DFT results

According to MACE-MPA-0+D3(BJ) (machine-learned potential), CaMgMo2O8 (space group P422) has a unit cell volume (12 atoms) of 143.2 Å³ and a volume per atom of 11.94 Å³.

At the r2SCAN meta-GGA level, K₂PdO₂ (space group Immm, no. 71) shows a volume of the unit cell of 160.9 Å³ and a number of formula units Z of 2.

According to r2SCAN meta-GGA, TiTaB2 (space group Cmcm) has a volume of the conventional unit cell (16 atoms) of 173.4 Å³.

At the PET-OMat-S (machine-learned potential) level, Fe₇Co (space group Pmmm, no. 47) shows a cell volume (Z = 1) of 85.00 Å³ and a volume per atom of 10.63 Å³.

According to r2SCAN meta-GGA, MnFe2Ir (space group P4/mmm) has a unit cell volume (4 atoms) of 51.40 Å³.

At the rev-vdW-DF2 level, Nb₇Au (space group P4/mmm, no. 123) shows a volume of the conventional unit cell (Z = 1) of 143.5 Å³.

According to DFT (PBEsol), Mg₃ZnIn₂ (space group P4/mmm, no. 123) has a conventional cell volume of 124.6 Å³ and a number of formula units Z of 1.

At the HSE06+D3(BJ) level, PtNiTe4 (space group P2/m) shows a volume of the conventional unit cell of 132.4 Å³, a number of formula units Z of 1 and a volume per atom of 22.06 Å³.